{"compound": "BaSiAs2", "space_group": "I-42d, tetragonal", "method": "r2SCAN+rVV10", "electron density of states mass [m_e]": 0.46, "effective density of conduction states at 300 K [per cm³]": 7.8e+18, "distance to the next conduction band [eV]": 1.10, "hole mass [m_e]": 0.41, "hole density of states mass [m_e]": 0.43, "effective density of valence states at 300 K [per cm³]": 7e+18}
{"compound": "GaBa3As3", "space_group": "Pnma, orthorhombic", "method": "r2SCAN+rVV10", "electron density of states mass [m_e]": 0.76, "effective density of conduction states at 300 K [per cm³]": 1.7e+19, "distance to the next conduction band [eV]": 0.00, "hole mass [m_e]": 0.81, "hole density of states mass [m_e]": 1.3, "effective density of valence states at 300 K [per cm³]": 3.7e+19}
{"compound": "FeMg30SrO32", "space_group": "P4/mmm, tetragonal", "method": "r2SCAN+U", "electron density of states mass [m_e]": 0.31, "effective density of conduction states at 300 K [per cm³]": 4.4e+18, "distance to the next conduction band of its spin [eV]": 0.26, "distance to the conduction bottom of the other spin [eV]": 0.02, "hole density of states mass [m_e]": 13, "effective density of valence states at 300 K [per cm³]": 1.2e+21}
{"compound": "Cs2Sc2NpTe6", "space_group": "C2/m", "method": "r2SCAN+rVV10", "electron density of states mass [m_e]": 4.9, "effective density of conduction states at 300 K [per cm³]": 2.8e+20, "distance to the next conduction band of its spin [eV]": 0.01, "hole mass [m_e]": 1.0, "hole density of states mass [m_e]": 2.2, "effective density of valence states at 300 K [per cm³]": 8.1e+19}
{"compound": "C22H15Cl2O6P", "space_group": "P1, triclinic", "method": "r2SCAN+rVV10", "electron density of states mass [m_e]": 11, "effective density of conduction states at 300 K [per cm³]": 9.4e+20, "distance to the next conduction band [eV]": 0.11, "hole mass [m_e]": 7.8, "hole density of states mass [m_e]": 9.3, "effective density of valence states at 300 K [per cm³]": 7.1e+20}
{"compound": "AgB2PO6", "space_group": "C2/c, monoclinic", "method": "r2SCAN+rVV10", "electron density of states mass [m_e]": 0.93, "effective density of conduction states at 300 K [per cm³]": 2.2e+19, "distance to the next conduction band [eV]": 3.49, "hole mass [m_e]": 5.4, "hole density of states mass [m_e]": 5.7, "effective density of valence states at 300 K [per cm³]": 3.4e+20}
{"compound": "La2Pd2O5", "space_group": "P42/m", "method": "r2SCAN", "electron density of states mass [m_e]": 1.4, "effective density of conduction states at 300 K [per cm³]": 4.3e+19, "distance to the next conduction band [eV]": 0.99, "hole mass [m_e]": 4.7, "hole density of states mass [m_e]": 8.7, "effective density of valence states at 300 K [per cm³]": 6.4e+20}
{"compound": "Fe2ScSnO6", "space_group": "P1", "method": "r2SCAN+U", "electron density of states mass [m_e]": 2.6, "effective density of conduction states at 300 K [per cm³]": 1.1e+20, "distance to the next conduction band of its spin [eV]": 0.22, "distance to the conduction bottom of the other spin [eV]": 1.22, "hole mass [m_e]": 19, "hole density of states mass [m_e]": 14}
{"compound": "BiPtO3", "space_group": "P21/m", "method": "r2SCAN", "electron density of states mass [m_e]": 2.8, "effective density of conduction states at 300 K [per cm³]": 1.2e+20, "distance to the next conduction band [eV]": 0.02, "hole mass [m_e]": 1.5, "hole density of states mass [m_e]": 1.5, "effective density of valence states at 300 K [per cm³]": 4.4e+19}
{"compound": "blödite-type Na2Cd(SO4)2·4H2O", "method": "r2SCAN", "electron density of states mass [m_e]": 0.58, "effective density of conduction states at 300 K [per cm³]": 1.1e+19, "distance to the next conduction band [eV]": 0.93, "hole mass [m_e]": 17, "hole density of states mass [m_e]": 18, "effective density of valence states at 300 K [per cm³]": 1.9e+21}
{"compound": "C5H3NI2", "space_group": "Fmm2, orthorhombic", "method": "r2SCAN+rVV10", "electron density of states mass [m_e]": 1.1, "effective density of conduction states at 300 K [per cm³]": 2.7e+19, "distance to the next conduction band [eV]": 0.38, "hole mass [m_e]": 1.0, "hole density of states mass [m_e]": 1.7, "effective density of valence states at 300 K [per cm³]": 5.3e+19}
{"compound": "CrAl6Sr4O16", "space_group": "I-4m2, tetragonal", "method": "r2SCAN", "electron density of states mass [m_e]": 6.5, "effective density of conduction states at 300 K [per cm³]": 4.1e+20, "distance to the next conduction band [eV]": 0.12, "hole mass [m_e]": 2.0, "hole density of states mass [m_e]": 1.8, "effective density of valence states at 300 K [per cm³]": 6.3e+19}
{"compound": "Hg6Cs2S7", "space_group": "P42nm, tetragonal", "method": "r2SCAN+rVV10", "electron density of states mass [m_e]": 0.19, "effective density of conduction states at 300 K [per cm³]": 2.1e+18, "distance to the next conduction band [eV]": 1.00, "hole mass [m_e]": 0.85, "hole density of states mass [m_e]": 1.8, "effective density of valence states at 300 K [per cm³]": 6.1e+19}
{"compound": "Ag7CoF12", "space_group": "P-1", "method": "r2SCAN+U", "electron density of states mass [m_e]": 2.7, "effective density of conduction states at 300 K [per cm³]": 1.1e+20, "distance to the next conduction band of its spin [eV]": 0.00, "distance to the conduction bottom of the other spin [eV]": 0.51, "hole mass [m_e]": 4.0, "hole density of states mass [m_e]": 6.1}
{"compound": "Ca3Ba2Sb4", "space_group": "P21/c, monoclinic", "method": "r2SCAN+rVV10", "electron density of states mass [m_e]": 5.1, "effective density of conduction states at 300 K [per cm³]": 2.9e+20, "distance to the next conduction band [eV]": 0.00, "hole mass [m_e]": 0.81, "hole density of states mass [m_e]": 1.6, "effective density of valence states at 300 K [per cm³]": 5.1e+19}
{"compound": "Er2SmCs3Se6", "space_group": "C2/m, monoclinic", "method": "r2SCAN+rVV10", "electron density of states mass [m_e]": 1.2, "effective density of conduction states at 300 K [per cm³]": 3.1e+19, "distance to the next conduction band [eV]": 0.51, "hole mass [m_e]": 0.77, "hole density of states mass [m_e]": 1.5, "effective density of valence states at 300 K [per cm³]": 4.5e+19}
{"compound": "In5CuTe8", "space_group": "P-42m, tetragonal", "method": "r2SCAN+rVV10", "electron density of states mass [m_e]": 0.14, "effective density of conduction states at 300 K [per cm³]": 1.3e+18, "distance to the next conduction band [eV]": 0.00, "hole mass [m_e]": 0.61, "hole density of states mass [m_e]": 1.7, "effective density of valence states at 300 K [per cm³]": 5.5e+19}
{"compound": "IrAgF5", "space_group": "C2/c, monoclinic", "method": "r2SCAN", "electron density of states mass [m_e]": 9.9, "effective density of conduction states at 300 K [per cm³]": 7.8e+20, "distance to the next conduction band of its spin [eV]": 0.95, "hole mass [m_e]": 4.6, "hole density of states mass [m_e]": 11, "effective density of valence states at 300 K [per cm³]": 8.7e+20}
{"compound": "Rb3Nd2BiSe6", "space_group": "C2/m", "method": "r2SCAN+rVV10", "electron density of states mass [m_e]": 1.6, "effective density of conduction states at 300 K [per cm³]": 5e+19, "distance to the next conduction band [eV]": 0.21, "hole mass [m_e]": 1.7, "hole density of states mass [m_e]": 5.8, "effective density of valence states at 300 K [per cm³]": 3.5e+20}
{"compound": "TiCs2Te2Se", "space_group": "P-1, triclinic", "method": "r2SCAN+rVV10", "electron density of states mass [m_e]": 15, "effective density of conduction states at 300 K [per cm³]": 1.4e+21, "distance to the next conduction band [eV]": 0.58, "hole mass [m_e]": 2.9, "hole density of states mass [m_e]": 4.0, "effective density of valence states at 300 K [per cm³]": 2e+20}
{"compound": "EuSrH2I2", "space_group": "P4mm, tetragonal", "method": "r2SCAN+rVV10", "electron density of states mass [m_e]": 0.27, "effective density of conduction states at 300 K [per cm³]": 3.5e+18, "distance to the next conduction band of its spin [eV]": 0.41, "distance to the conduction bottom of the other spin [eV]": 0.44, "hole density of states mass [m_e]": 44, "effective density of valence states at 300 K [per cm³]": 7.3e+21}
{"compound": "AgRuCsH6", "space_group": "Cm, monoclinic", "method": "r2SCAN", "electron density of states mass [m_e]": 4.6, "effective density of conduction states at 300 K [per cm³]": 2.4e+20, "distance to the next conduction band [eV]": 1.54, "hole mass [m_e]": 2.4, "hole density of states mass [m_e]": 4.7, "effective density of valence states at 300 K [per cm³]": 2.5e+20}
{"compound": "WO3", "space_group": "Im-3, cubic", "method": "r2SCAN", "electron density of states mass [m_e]": 1.9, "effective density of conduction states at 300 K [per cm³]": 6.5e+19, "distance to the next conduction band [eV]": 0.00, "hole mass [m_e]": 4.1, "hole density of states mass [m_e]": 16, "effective density of valence states at 300 K [per cm³]": 1.6e+21}
{"compound": "Cs2YP2S7", "space_group": "C2", "method": "r2SCAN+rVV10", "electron density of states mass [m_e]": 2.1, "effective density of conduction states at 300 K [per cm³]": 7.8e+19, "distance to the next conduction band [eV]": 0.08, "hole mass [m_e]": 1.4, "hole density of states mass [m_e]": 2.3, "effective density of valence states at 300 K [per cm³]": 8.6e+19}
{"compound": "PtCdBa3O6", "space_group": "R-3c, rhombohedral", "method": "r2SCAN", "electron density of states mass [m_e]": 2.5, "effective density of conduction states at 300 K [per cm³]": 1e+20, "distance to the next conduction band [eV]": 0.00, "hole mass [m_e]": 2.5, "hole density of states mass [m_e]": 5.3, "effective density of valence states at 300 K [per cm³]": 3.1e+20}
{"compound": "36H-SiC", "measured": "SiC (6H, P63mc): hole mass = 1 m_e (p-type, Hall measurements)", "method": "r2SCAN", "electron density of states mass [m_e]": 0.66, "effective density of conduction states at 300 K [per cm³]": 1.3e+19, "distance to the next conduction band [eV]": 0.14, "hole mass [m_e]": 1.7, "hole density of states mass [m_e]": 1.9, "effective density of valence states at 300 K [per cm³]": 6.6e+19}
{"compound": "V3Sr5O12Cl", "space_group": "P63/m, hexagonal", "method": "r2SCAN", "electron density of states mass [m_e]": 15, "effective density of conduction states at 300 K [per cm³]": 1.5e+21, "distance to the next conduction band [eV]": 0.00, "hole mass [m_e]": 17, "hole density of states mass [m_e]": 16, "effective density of valence states at 300 K [per cm³]": 1.7e+21}
{"compound": "ScY2Tl3S6", "space_group": "C2/m, monoclinic", "method": "r2SCAN+rVV10", "electron density of states mass [m_e]": 1.6, "effective density of conduction states at 300 K [per cm³]": 5e+19, "distance to the next conduction band [eV]": 0.12, "hole mass [m_e]": 0.36, "hole density of states mass [m_e]": 0.41, "effective density of valence states at 300 K [per cm³]": 6.7e+18}
{"compound": "ReLiRbBr6", "space_group": "P-31c, trigonal", "method": "r2SCAN+rVV10", "electron density of states mass [m_e]": 9.0, "effective density of conduction states at 300 K [per cm³]": 6.8e+20, "distance to the next conduction band of its spin [eV]": 0.00, "hole mass [m_e]": 5.5, "hole density of states mass [m_e]": 4.8, "effective density of valence states at 300 K [per cm³]": 2.7e+20}
{"compound": "Mg10TiSnO8(BO3)4", "space_group": "C2/m", "method": "r2SCAN", "electron density of states mass [m_e]": 16, "effective density of conduction states at 300 K [per cm³]": 1.6e+21, "distance to the next conduction band [eV]": 0.01, "hole mass [m_e]": 8.3, "hole density of states mass [m_e]": 9.6, "effective density of valence states at 300 K [per cm³]": 7.4e+20}
{"compound": "VSnMgCl6", "space_group": "P-31c, trigonal", "method": "r2SCAN+U", "electron density of states mass [m_e]": 3.2, "effective density of conduction states at 300 K [per cm³]": 1.5e+20, "distance to the next conduction band of its spin [eV]": 0.15, "hole mass [m_e]": 15, "hole density of states mass [m_e]": 14, "effective density of valence states at 300 K [per cm³]": 1.3e+21}
{"compound": "Cs4CdF6", "space_group": "R-3c", "method": "r2SCAN", "electron density of states mass [m_e]": 0.48, "effective density of conduction states at 300 K [per cm³]": 8.2e+18, "distance to the next conduction band [eV]": 1.04, "hole density of states mass [m_e]": 40, "effective density of valence states at 300 K [per cm³]": 6.3e+21, "distance to the next valence band [eV]": 0.00}